## Cs2 Hg3 S8 Sn2 [P-1, No. 2]
r2SCAN results
calculated electronic band gap: 2.06 eV

## Bi1 F1 Te1 [R-3m, No. 166]
HSE06 results
calculated electronic band gap: 0.83 eV